crystal; space group; method; interband threshold energy E_ib [eV]; solar absorptance α_s (opaque) [%]; daylight transmittance of a 10 nm film [%]; spectral width of the hyperbolic regime [eV]; average interband ε₂ between 800 and 2500 nm
GeAs; R-3m; r2SCAN+rVV10; 1.60; 62; 39; 0.00; 0.27